Simulation summary

Interstitial Te in cubic ordered ZnTe0.25Se0.75 [P-43m] was studied in HSE06, where its PL FWHM (300 K, electron capture, initial charge +1) equals 0.29 eV.

A Ge vacancy in tetragonal Be2GeSiP4 [I-4] was studied in r2SCAN with HSE06 band edges (remark: further charges may be stable), where its luminescence band width at room temperature for capture of a hole by the defect with charge 0 equals 0.32 eV.

A N-on-O substitution in monoclinic BaZn2As2O8 [P21/c] (site 4e at 0.24 0.08 0.82) was studied in r2SCAN with HSE06 band edges, where its luminescence band width at room temperature for capture of a hole by the defect with charge -1 equals 0.66 eV.

A C-on-O substitution in clinocervantite (SbO2) (site 8f at 0.19 0.45 0.68) was studied in r2SCAN with HSE06 band edges, where its PL FWHM (300 K, electron capture, initial charge 0) equals 0.55 eV.

A Te-on-Sb substitution in triclinic SbPS4 [P-1] (site 2i at 0.14 0.98 0.34) was studied in r2SCAN+rVV10 with HSE06 band edges, where its PL FWHM (300 K, electron capture, initial charge 0) equals 0.47 eV.

Within HSE06, a Ce-on-Sr substitution in orthorhombic perovskite HfSrO3 [Pnma] (remark: further charges may be stable) is found to have a PL FWHM (300 K, electron capture, initial charge +2) of 0.71 eV.

Within r2SCAN with HSE06 band edges, a S antisite on the Cd site in orthorhombic ZnCd2S3 [Imm2] is found to have a PL FWHM (300 K, electron capture, initial charge +1) of 0.37 eV.

A Mg-on-Cu substitution in kiddcreekite (WSnCu6S8) was studied in r2SCAN with HSE06 band edges (remark: further charges may be stable), where its luminescence band width at room temperature for capture of a hole by the defect with charge 0 equals 0.21 eV.

Within r2SCAN with HSE06 band edges, a F-on-O substitution in trigonal Mo2ScCsO8 [P-3m1] (site 2d at 1/3 2/3 0.06) (remark: further charges may be stable) is found to have a luminescence band width at room temperature for capture of a hole by the defect with charge 0 of 0.80 eV.

An Al vacancy in monoclinic Al2GaN3 [Cc] (site 4a at 0 0.25 0.5) was studied in r2SCAN with HSE06 band edges, where its PL FWHM (300 K, electron capture, initial charge -2) equals 0.54 eV.

C on P's site in orthorhombic SiP2 [Pbam] (site 4h at 0.04 0.88 0.5) was studied in r2SCAN+rVV10 with HSE06 band edges, where its PL FWHM (300 K, electron capture, initial charge 0) equals 0.29 eV.

Within r2SCAN with HSE06 band edges, a Li-on-Ca substitution in pyroxene ZnCaGe2O6 (remark: further charges may be stable) is found to have a PL FWHM (300 K, electron capture, initial charge 0) of 0.66 eV.

Within r2SCAN+rVV10 with HSE06 band edges, an O-on-S substitution in stibnite (Sb2S3) (site 4c at 0.2 0.25 0.31) is found to have a luminescence band width at room temperature for capture of a hole by the defect with charge -2 of 0.41 eV.

Within r2SCAN with HSE06 band edges, a W-on-Sb substitution in monoclinic Cd2K3SbO6 [C2/m] (remark: further charges may be stable) is found to have a luminescence band width at room temperature for capture of a hole by the defect with charge 0 of 0.58 eV.

Within r2SCAN with HSE06 band edges, a S vacancy in tetragonal AgSrSF [P4/nmm] (remark: further charges may be stable; The perfect crystal gains by a distortion that a defect or a carrier set off in another calculation, so it is probably unstable at 0 K, and these numbers are for the undistorted form) is found to have a PL FWHM (300 K, electron capture, initial charge +1) of 0.42 eV.

Within r2SCAN with HSE06 band edges, a F-on-Se substitution in monoclinic Al2Ag2SeS3 [C2] is found to have a luminescence band width at room temperature for capture of a hole by the defect with charge -1 of 0.44 eV.

An O vacancy in alpha-Bi2O3 (site 4e at 0.28 0.2 0.21) was studied in r2SCAN with HSE06 band edges (remark: further charges may be stable), where its luminescence band width at room temperature for capture of a hole by the defect with charge 0 equals 0.49 eV.

S on O's site in WO3 [P21/c] (site 4e at 0.25 0.18 0.49) was studied in r2SCAN with HSE06 band edges (remark: further charges may be stable), where its luminescence band width at room temperature for capture of a hole by the defect with charge 0 equals 0.62 eV.

A Zr-on-Y substitution in M'-TaYO4 [P2/c] was studied in r2SCAN with HSE06 band edges, where its luminescence band width at room temperature for capture of a hole by the defect with charge 0 equals 0.63 eV.

Within r2SCAN with HSE06 band edges, O vacancy in SrCaO2 [I41/amd] (remark: further charges may be stable) is found to have a PL FWHM (300 K, electron capture, initial charge +2) of 0.55 eV.

Within r2SCAN+rVV10 with HSE06 band edges, a Bi antisite on the I site in monoclinic BiSr4I5 [C2/m] (site 2c at 0 0 0.5) is found to have a PL FWHM (300 K, electron capture, initial charge 0) of 0.35 eV.

An Al antisite on the Si site in orthorhombic Al4Mg2Si5O18 [Cccm] (site 4a at 0 0 0.25) was studied in r2SCAN with HSE06 band edges (remark: further charges may be stable), where its PL FWHM (300 K, electron capture, initial charge 0) equals 0.83 eV.

Interstitial N in monoclinic ordered Ga0.25Al0.75N [Pm] was studied in r2SCAN with HSE06 band edges, where its PL FWHM (300 K, electron capture, initial charge 0) equals 0.70 eV.

Within r2SCAN with HSE06 band edges, interstitial Ba in triclinic TiBa4N4 [P-1] (remark: further charges may be stable) is found to have a luminescence band width at room temperature for capture of a hole by the defect with charge +1 of 0.36 eV.

A N-on-O substitution in aragonite-type SrCO3 (site 4c at 0.1 0.25 0.59) was studied in r2SCAN with HSE06 band edges (remark: further charges may be stable), where its PL FWHM (300 K, electron capture, initial charge 0) equals 0.84 eV.

Within r2SCAN with HSE06 band edges, a Mg-on-Ga substitution in hexagonal GaI3O9 [P63] is found to have a PL FWHM (300 K, electron capture, initial charge 0) of 0.72 eV.

Within r2SCAN with HSE06 band edges, a F antisite on the O site in apatite-type V3Sr5O12F (site 12i at 0.09 0.34 0.57) (remark: further charges may be stable) is found to have a luminescence band width at room temperature for capture of a hole by the defect with charge 0 of 0.76 eV.

Within r2SCAN with HSE06 band edges, a Si vacancy in monoclinic Zn2Si2AsP3 [C2] (remark: further charges may be stable) is found to have a PL FWHM (300 K, electron capture, initial charge +1) of 0.38 eV.

Within r2SCAN with HSE06 band edges, a Cd vacancy in orthorhombic ordered Cd0.5Zn0.5S [Pna21] (remark: further charges may be stable) is found to have a PL FWHM (300 K, electron capture, initial charge -1) of 0.32 eV.

Within r2SCAN with HSE06 band edges, a vanadium-on-Zn substitution in kesterite ZnAg2GeS4 is found to have a luminescence band width at room temperature for capture of a hole by the defect with charge 0 of 0.31 eV.

Mo on Hf's site in HfO2 [Pca21] was studied in DD-RSH-CAM (remark: further charges may be stable), where its luminescence band width at room temperature for capture of a hole by the defect with charge -1 equals 0.75 eV.

An As vacancy in tetragonal SnCd2SiAs4 [I-4] was studied in r2SCAN+rVV10 with HSE06 band edges, where its luminescence band width at room temperature for capture of a hole by the defect with charge 0 equals 0.25 eV.